{"formula": "MnNi12In3", "sg": "P4/mmm", "xc": "r2SCAN", "unit cell volume [Å³]": 196.6, "number of formula units Z": 1}
{"formula": "LiGaSi2O6", "sg": "C222", "xc": "r2SCAN", "unit cell volume [Å³]": 267.0, "number of atoms in the cell": 20, "volume per atom [Å³]": 13.35}
{"formula": "SiC", "sg": "P-4m2", "xc": "GFN1-xTB (tight binding)", "unit cell volume (Z = 4) [Å³]": 90.52}
{"formula": "Au3AgIn", "sg": "P3m1", "xc": "PBE", "unit cell volume [Å³]": 105.1, "number of atoms in the cell": 5, "volume per atom [Å³]": 21.02}